At the DFT-r2SCAN level, orthorhombic Al9Nb2Y3 in Immm shows a C_abs/V of a small sphere in water (400–700 nm) of 14 μm²/μm³ and a C_abs/V of a small sphere in water (700–1350 nm) of 4.9 μm²/μm³. According to DFT-r2SCAN, cubic Cu6IO8Tl in Fm-3m has a C_abs/V of a small sphere in water (400–700 nm) of 20 μm²/μm³ and a C_abs/V of a small sphere in water (700–1350 nm) of 6.1 μm²/μm³. According to DFT-r2SCAN, orthorhombic Ga3PdSr4 in Pmm2 has a C_abs/V of a small sphere in water (400–700 nm) of 28 μm²/μm³ and a C_abs/V of a small sphere in water (700–1350 nm) of 8.2 μm²/μm³. According to DFT-r2SCAN, monoclinic BGa2La2Ru2 in C2/m has a C_abs/V of a small sphere in water (400–700 nm) of 14 μm²/μm³ and a C_abs/V of a small sphere in water (700–1350 nm) of 6.3 μm²/μm³. At the DFT-r2SCAN level, orthorhombic Au6In2La in Immm shows a C_abs/V of a small sphere in water (400–700 nm) of 19 μm²/μm³ and a C_abs/V of a small sphere in water (700–1350 nm) of 4.2 μm²/μm³. According to DFT-r2SCAN, orthorhombic ordered Mg0.5Zn0.5 in Cmcm has a C_abs/V of a small sphere in water (400–700 nm) of 6.4 μm²/μm³ and a C_abs/V of a small sphere in water (700–1350 nm) of 2.7 μm²/μm³. According to DFT-r2SCAN, MnIrCuGa in F-43m has a C_abs/V of a small sphere in water (400–700 nm) of 14 μm²/μm³ and a C_abs/V of a small sphere in water (700–1350 nm) of 5.0 μm²/μm³. At the DFT-r2SCAN level, rhombohedral La6RhRu in R-3 shows a C_abs/V of a small sphere in water (400–700 nm) of 18 μm²/μm³ and a C_abs/V of a small sphere in water (700–1350 nm) of 4.9 μm²/μm³. At the DFT-r2SCAN level, BaPd5 in P6/mmm shows a C_abs/V of a small sphere in water (400–700 nm) of 18 μm²/μm³ and a C_abs/V of a small sphere in water (700–1350 nm) of 5.0 μm²/μm³. According to r²SCAN+rVV10, trigonal ScTe2Y in P-3m1 has a C_abs/V of a small sphere in water (400–700 nm) of 19 μm²/μm³ and a C_abs/V of a small sphere in water (700–1350 nm) of 12 μm²/μm³. According to DFT-r2SCAN, ZrTa2AlC2 in P63/mmc has a C_abs/V of a small sphere in water (400–700 nm) of 12 μm²/μm³ and a C_abs/V of a small sphere in water (700–1350 nm) of 4.4 μm²/μm³. At the DFT-r2SCAN level, tetragonal AgCa5Zn2 in I4/mcm shows a C_abs/V of a small sphere in water (400–700 nm) of 62 μm²/μm³ and a C_abs/V of a small sphere in water (700–1350 nm) of 4.6 μm²/μm³. According to DFT-r2SCAN, CaLaPt in P4/mmm has a C_abs/V of a small sphere in water (400–700 nm) of 34 μm²/μm³ and a C_abs/V of a small sphere in water (700–1350 nm) of 5.3 μm²/μm³. According to DFT-r2SCAN, orthorhombic BCoV in Cmcm has a C_abs/V of a small sphere in water (400–700 nm) of 11 μm²/μm³ and a C_abs/V of a small sphere in water (700–1350 nm) of 5.1 μm²/μm³. According to DFT-r2SCAN, tetragonal Ga2Rh2Y in I4/mmm has a C_abs/V of a small sphere in water (400–700 nm) of 22 μm²/μm³ and a C_abs/V of a small sphere in water (700–1350 nm) of 6.3 μm²/μm³. At the DFT-r2SCAN level, hexagonal Al2Hf6Ru in P-62m shows a C_abs/V of a small sphere in water (400–700 nm) of 13 μm²/μm³ and a C_abs/V of a small sphere in water (700–1350 nm) of 5.5 μm²/μm³. According to DFT-r2SCAN, tetragonal BaRh2Si2 in I4/mmm has a C_abs/V of a small sphere in water (400–700 nm) of 19 μm²/μm³ and a C_abs/V of a small sphere in water (700–1350 nm) of 6.4 μm²/μm³. At the DFT-r2SCAN level, TiV5Mo6 in Immm shows a C_abs/V of a small sphere in water (400–700 nm) of 10 μm²/μm³ and a C_abs/V of a small sphere in water (700–1350 nm) of 4.2 μm²/μm³. According to DFT-r2SCAN, rhombohedral PSZr2 in R3m has a C_abs/V of a small sphere in water (400–700 nm) of 25 μm²/μm³ and a C_abs/V of a small sphere in water (700–1350 nm) of 5.7 μm²/μm³. According to DFT-r2SCAN, trigonal AlCu6Sc2 in P-3m1 has a C_abs/V of a small sphere in water (400–700 nm) of 25 μm²/μm³ and a C_abs/V of a small sphere in water (700–1350 nm) of 3.2 μm²/μm³. According to DFT-r2SCAN, orthorhombic BaPt2Zn3 in Cmcm has a C_abs/V of a small sphere in water (400–700 nm) of 22 μm²/μm³ and a C_abs/V of a small sphere in water (700–1350 nm) of 5.3 μm²/μm³. According to r²SCAN+rVV10, tetragonal BiCLa2Mg in P4/mmm has a C_abs/V of a small sphere in water (400–700 nm) of 12 μm²/μm³ and a C_abs/V of a small sphere in water (700–1350 nm) of 7.6 μm²/μm³. At the r²SCAN+rVV10 level, orthorhombic MgSb2Sr in Pnma shows a C_abs/V of a small sphere in water (400–700 nm) of 11 μm²/μm³ and a C_abs/V of a small sphere in water (700–1350 nm) of 3.8 μm²/μm³. According to DFT-r2SCAN, TiTaC2 in R-3m has a C_abs/V of a small sphere in water (400–700 nm) of 12 μm²/μm³ and a C_abs/V of a small sphere in water (700–1350 nm) of 12 μm²/μm³.